With MACE-MPA-0 (machine-learned potential), we obtain for IrPtCu [P4/nmm] a unit cell volume of 84.38 Å³, a number of atoms in the cell of 6 and a volume per atom of 14.06 Å³. Calculations on K2Ti3O7 [P21/m] with r²SCAN+U yield a conventional cell volume of 321.8 Å³ and a number of formula units Z of 2.